Task: estimate the r²SCAN+rVV10 with HSE06 band edges result for Pnma NiSi(011) on P-3m1 SnS2(0001) (remark: this method failed a lab check: a barrier's change between two metals on one substrate).
Answer: electron barrier 0.94 eV and hole barrier 1.34 eV